DFT results

* PuUTl2Br8 [P2/m]: r2SCAN+U maximum sphere-projected spin moment 4.80 μB